At the r2SCAN+rVV10 level, BaSi2S5 in Fd-3m shows an n-type DOS effective mass of 0.48 m₀, a conduction band effective density of states Nc at 300 K of 8.4e+18 per cm³, a spacing of the two lowest CBs of 0.37 eV, a hole effective mass of 1.5 m₀, a m*_DOS,h of 4.3 m₀ and a hole effective density of states (Nv) at 300 K of 2.3e+20 per cm³.
According to r2SCAN+U+rVV10, KNiScCl6 in P312 has an n-type DOS effective mass of 8.9 m₀, a conduction band effective density of states Nc at 300 K of 6.7e+20 per cm³, a splitting between the lowest CB and the next like-spin CB of 0.00 eV, a spin splitting between the conduction band edges of 0.62 eV, a hole effective mass of 6.8 m₀ and a m*_DOS,h of 7.1 m₀.
At the r2SCAN+U level, Na2Ni(AsO4)(CO3) in P21/m shows an n-type DOS effective mass of 4.1 m₀, a conduction band effective density of states Nc at 300 K of 2.1e+20 per cm³, a splitting between the lowest CB and the next like-spin CB of 0.08 eV, a spin splitting between the conduction band edges of 2.27 eV, a hole effective mass of 2.2 m₀ and a m*_DOS,h of 3.7 m₀.
According to r2SCAN+rVV10, Rb3NaAg2Sb2 (rubidium sodium silver antimonide) in Pm has an n-type DOS effective mass of 0.43 m₀, a conduction band effective density of states Nc at 300 K of 7.1e+18 per cm³, a spacing of the two lowest CBs of 0.35 eV, a hole effective mass of 2.7 m₀, a m*_DOS,h of 3.5 m₀ and a hole effective density of states (Nv) at 300 K of 1.6e+20 per cm³.
According to r²SCAN, NaPdInF6 (sodium palladium indium fluoride) in P-31c has an n-type DOS effective mass of 22 m₀, a conduction band effective density of states Nc at 300 K of 2.6e+21 per cm³, a splitting between the lowest CB and the next like-spin CB of 0.00 eV, a spin splitting between the conduction band edges of 1.14 eV, a hole effective mass of 43 m₀ and a m*_DOS,h of 28 m₀.
At the r²SCAN level, Ho3ScO6 (holmium scandium oxide) in R-3 shows an n-type DOS effective mass of 0.54 m₀, a conduction band effective density of states Nc at 300 K of 9.9e+18 per cm³, a spacing of the two lowest CBs of 0.30 eV, a hole effective mass of 5.6 m₀, a m*_DOS,h of 11 m₀ and a hole effective density of states (Nv) at 300 K of 9.3e+20 per cm³.
According to r²SCAN, Na4CuAgAs2 (sodium copper silver arsenide) in C2/m has an n-type DOS effective mass of 0.86 m₀, a conduction band effective density of states Nc at 300 K of 2e+19 per cm³, a spacing of the two lowest CBs of 0.01 eV, a hole effective mass of 0.63 m₀, a m*_DOS,h of 1.0 m₀ and a hole effective density of states (Nv) at 300 K of 2.6e+19 per cm³.
At the r²SCAN level, CaTa2N4 (calcium tantalum nitride) in Cmcm shows an n-type DOS effective mass of 0.71 m₀, a conduction band effective density of states Nc at 300 K of 1.5e+19 per cm³, a spacing of the two lowest CBs of 0.46 eV, a hole effective mass of 0.66 m₀, a m*_DOS,h of 0.61 m₀ and a hole effective density of states (Nv) at 300 K of 1.2e+19 per cm³.
At the r2SCAN+U+rVV10 level, Tl2VI2Br4 in Immm shows an n-type DOS effective mass of 8.7 m₀, a conduction band effective density of states Nc at 300 K of 6.4e+20 per cm³, a splitting between the lowest CB and the next like-spin CB of 0.00 eV, a hole effective mass of 1.0 m₀, a m*_DOS,h of 1.6 m₀ and a hole effective density of states (Nv) at 300 K of 5.2e+19 per cm³.
According to r²SCAN, TbTmCF2 in P3m1 has an n-type DOS effective mass of 1.4 m₀, a conduction band effective density of states Nc at 300 K of 4.1e+19 per cm³, a spacing of the two lowest CBs of 3.08 eV, a hole effective mass of 2.4 m₀, a m*_DOS,h of 8.2 m₀ and a hole effective density of states (Nv) at 300 K of 5.9e+20 per cm³.
At the r²SCAN level, Rb2Zn2Si8O19 in C2 shows an n-type DOS effective mass of 0.53 m₀, a conduction band effective density of states Nc at 300 K of 9.6e+18 per cm³, a spacing of the two lowest CBs of 1.34 eV, a hole effective mass of 10 m₀, a m*_DOS,h of 13 m₀ and a hole effective density of states (Nv) at 300 K of 1.2e+21 per cm³.
According to r2SCAN+rVV10, In7GaP8 (indium gallium phosphide) in F-43m has an n-type DOS effective mass of 0.093 m₀, a conduction band effective density of states Nc at 300 K of 7.1e+17 per cm³, a spacing of the two lowest CBs of 0.60 eV, a hole effective mass of 0.47 m₀, a m*_DOS,h of 1.6 m₀ and a hole effective density of states (Nv) at 300 K of 4.9e+19 per cm³.